Computed values

With r²SCAN, we obtain for a (110)-oriented surface of tetragonal Cr2GeInTi4 (P-4m2, no. 115) a γ_surf of 1.86 J m-2.

With HSE06+D3(BJ), we obtain for trigonal GeScTe3 (P-31m, no. 162) a ΔEf of -0.79 eV/atom.

With r²SCAN, we obtain for tetragonal Cu4W (I4/mmm, no. 139) a lowest Γ-point phonon frequency excluding acoustic modes (imaginary reported as negative) of 93.14 1/cm.

Calculations on monolayer MoSi2N4 on Ir(100) with r2SCAN+rVV10 yield an unrelaxed W_sep of 0.533 J m-2, an interlayer spacing at the contact of 3.181 Å, a contact work function of 5.743 eV and a vacuum-level shift ΔE_vac upon sheet adsorption of -0.983 eV.

Calculations on monoclinic Ba2PbSe6Si (C2, no. 5) with AM05 yield a cell volume per atom of 31.3 Å^3/atom.

With r²SCAN, we obtain for the Ti 2p XPS peak of cubic TiW7 (Im-3m, no. 229) (reference: titanium, in space group 194) an electron binding energy with the Fermi level taken as zero of 453.23 eV, a XPS chemical shift of -0.57 eV, an initial-state component of the XPS chemical shift of -0.90 eV and a final-state contribution to the core-level shift of 0.33 eV.

Calculations on tetragonal HfInScZr (P4/nmm, no. 129) with r²SCAN yield a shear modulus of elasticity of 45.4 GPa, a Young modulus of 116 GPa, a Poisson's ratio of 0.28, a ρ of 7.96 g/cc, a bulk modulus of 87.5 GPa and a universal anisotropy index A^U of 0.66.

Calculations on orthorhombic Ag5AuMg6 (Cmmm, no. 65) with r²SCAN yield a volume-specific absorption cross-section σ_abs/V of a small sphere in H₂O (400–700 nm) of 11 μm²/μm³ and a volume-specific absorption cross-section σ_abs/V of a small sphere in H₂O (700–1350 nm) of 2.8 μm²/μm³.